Computed values

Ga3 Rh2 Sr4 [C2/m]
functional: r2SCAN meta-GGA
energy above hull: 67 meV/atom
cohesive energy: 3.47 eV/atom
states at Fermi level: 0.55 per eV per atom
unenhanced Sommerfeld coefficient: 11.61 mJ/(mol K²)
density: 5.28 g/cm³

SrPt2In [R-3m]
functional: r2SCAN meta-GGA
energy above hull: 78 meV/atom
cohesive energy: 4.67 eV/atom
states at Fermi level: 0.35 per eV per atom
unenhanced Sommerfeld coefficient: 3.32 mJ/(mol K²)
density: 10.22 g/cm³
formation energy with spin-orbit coupling: -0.742 eV/atom

Ca1 La14 Sc1 [P4/mmm]
functional: r2SCAN meta-GGA
energy above hull: 14 meV/atom
cohesive energy: 3.81 eV/atom
states at Fermi level: 1.17 per eV per atom
unenhanced Sommerfeld coefficient: 44.0 mJ/(mol K²)
density: 5.61 g/cm³

Ga2 In2 Sr1 [I4/mmm]
functional: r2SCAN meta-GGA
energy above hull: 57 meV/atom
cohesive energy: 2.84 eV/atom
states at Fermi level: 0.27 per eV per atom
unenhanced Sommerfeld coefficient: 3.15 mJ/(mol K²)
density: 5.95 g/cm³